Calculated properties

compound; space group; theory; remark; result
Ag8GeS6; Pna21; GGA-PBEsol; it relaxed far from the starting structure; conventional cell volume (60 atoms) 1149 Å³
theta-CuGa₂; -; GGA-PBEsol; -; "unit-cell volume 45.15 Å³; number of formula units Z 1"
SiC; P3m1; HSE06 hybrid DFT; -; "volume of the unit cell 102.8 Å³; number of atoms in the cell 10; volume per atom 10.28 Å³"
SrS₃; Imm2; r2SCAN meta-GGA; -; unit cell volume (Z = 2) 218.9 Å³
Rb₃Mn₂Cl₈; C2/m; r²SCAN+U+rVV10; -; cell volume V (26 atoms) 772.2 Å³
Sn2STe; P4/mmm; SevenNet-l3i5 (machine-learned potential); -; unit cell volume (4 atoms) 115.3 Å³
Sc₄PtCu₂Ag; R3̄m; r2SCAN meta-GGA; -; "unit-cell volume (hexagonal axes) 429.6 Å³; number of formula units Z 3"
In₄PAs₂Sb; Pmm2; PET-OMAD-S (machine-learned potential); -; "volume of the conventional unit cell (8 atoms) 231.3 Å³; volume per atom 28.92 Å³"